DFT results

- Ba3SnSi2O8 in C2: DFT (r2SCAN) cell volume V 446.9 Å³, number of formula units Z 2
- La$_2$Si$_2$Te in R$\bar{3}$m: DFT (r2SCAN) cell volume V (hexagonal axes) 398.9 Å³, number of atoms in the cell 15, volume per atom 26.59 Å³